Calculated properties

According to r²SCAN+U, AgCaCl<sub>6</sub>Cu<sub>2</sub> in P-1, #2 has an energy above hull of 29 meV/atom and a density of 3.39 g/cm³.

At the r2SCAN level, Lu2O2Se in P63/mmc shows an energy above hull of 0.0 meV/atom, a cohesive energy of 6.73 eV/atom and a density of 9.44 g/cm³.